Simulation summary

Crystal & Space group & Method & Remark & Result \\
\hline
orthorhombic CoNiSi2 & Pmn2_1, #31 & PBE & - & conventional cell volume 95.68 Å³; number of atoms in the cell 8 \\
Li2SiO3 & Cc & PBEsol & - & conventional cell volume (Z = 4) 235.7 Å³ \\
orthorhombic KMnO2 & Pmn2_1, #31 & PBE0 & - & conventional cell volume 107.0 Å³; number of atoms in the cell 8; volume per atom 13.37 Å³ \\
tetragonal SrAl4 & I4/mmm, #139 & r2SCAN & - & conventional cell volume 222.3 Å³; number of formula units Z 2; volume per atom 22.23 Å³ \\
CaNiCu & Imma & PET-OMat-S (machine-learned potential) & - & conventional cell volume 195.1 Å³; number of atoms in the cell 12 \\
tetragonal Mg2VO4 & I4_1/amd, #141 & r2SCAN & - & conventional cell volume 288.4 Å³; number of atoms in the cell 28 \\
cubic Co5NiO8 & F-43m, #216 & r2SCAN & - & conventional cell volume 557.3 Å³; number of atoms in the cell 56 \\
hexagonal TiBe2 & P6/mmm, #191 & PBE & - & conventional cell volume (3 atoms) 34.20 Å³ \\
tetragonal AuLi2AsTe4 & P-42m, #111 & PBE+D4 & - & conventional cell volume 235.1 Å³; number of formula units Z 1 \\
Al2O3 & R-3 & PET-OMat-S+D3(BJ) (machine-learned potential) & - & conventional cell volume (hexagonal axes) 270.8 Å³; number of formula units Z 6 \\
monoclinic Hf2MoWO10 & Cm, #8 & PBEsol & - & conventional cell volume 378.3 Å³; number of formula units Z 2 \\
SnMgO2 & Imma & rev-vdW-DF2 & - & conventional cell volume (16 atoms) 271.0 Å³ \\
BaAu2Se2 & I4/mmm & PBE & - & conventional cell volume 249.3 Å³; number of atoms in the cell 10; volume per atom 24.93 Å³ \\
hexagonal Pd2Si & P-62m, #189 & PBE0 & - & conventional cell volume (Z = 3) 125.9 Å³ \\
AgRhF4 & Cmmm & r2SCAN & - & conventional cell volume 176.6 Å³; number of atoms in the cell 12 \\
orthorhombic SrBi2 & Cmcm, #63 & r2SCAN & - & conventional cell volume (12 atoms) 409.1 Å³; volume per atom 34.09 Å³ \\
cubic CdS & F-43m, #216 & PBEsol & - & conventional cell volume 196.8 Å³; number of atoms in the cell 8 \\
tetragonal VAgSi2 & P4/mmm, #123 & r2SCAN & - & conventional cell volume 58.88 Å³; number of atoms in the cell 4 \\
trigonal Co2GaTaS6 & P-3m1, #164 & r2SCAN+rVV10 & - & conventional cell volume (Z = 1) 166.7 Å³ \\
cubic NaBaIrH6 & F-43m, #216 & PBEsol & - & conventional cell volume 457.2 Å³; number of atoms in the cell 36; volume per atom 12.70 Å³ \\
monoclinic Ba2OsN4 & P2_1/m, #11 & r2SCAN & - & conventional cell volume 279.0 Å³; number of atoms in the cell 14 \\
tetragonal RhCu2Al & I4/mmm, #139 & PBEsol & - & conventional cell volume 100.1 Å³; number of atoms in the cell 8; volume per atom 12.51 Å³ \\
Ba4PtAg & C2/m & PET-OMat-S (machine-learned potential) & - & conventional cell volume (Z = 2) 597.0 Å³; volume per atom 49.75 Å³ \\
orthorhombic Ru2Al3 & Fmmm, #69 & r2SCAN & - & conventional cell volume (Z = 4) 270.3 Å³; volume per atom 13.51 Å³ \\
α-Cr & - & SCAN & doubtful & conventional cell volume 22.18 Å³; number of atoms in the cell 2 \\
triclinic Pd2Pt13 & P-1, #2 & PET-OMat-S (machine-learned potential) & - & conventional cell volume (Z = 1) 233.4 Å³; volume per atom 15.56 Å³ \\
rhombohedral Ca2IrPt3 & R-3m, #166 & PBEsol & - & conventional cell volume (hexagonal axes) 325.1 Å³; number of atoms in the cell 18 \\
tetragonal WMoO6 & P4mm, #99 & SevenNet-l3i5 (machine-learned potential) & - & conventional cell volume 116.4 Å³; number of formula units Z 1 \\
orthorhombic LuCrB4 & Cmmm, #65 & PBEsol & - & conventional cell volume (24 atoms) 219.7 Å³; volume per atom 9.153 Å³ \\
monoclinic AlPS2 & P2/c, #13 & r2SCAN & - & conventional cell volume (8 atoms) 150.2 Å³ \\
Sr2TeSe & P4/mmm & r2SCAN+rVV10 & - & conventional cell volume 135.5 Å³; number of formula units Z 1 \\
rhombohedral Hg7Se6Te & R3m, #160 & PBEsol & - & conventional cell volume (hexagonal axes) 1251 Å³; number of atoms in the cell 42 \\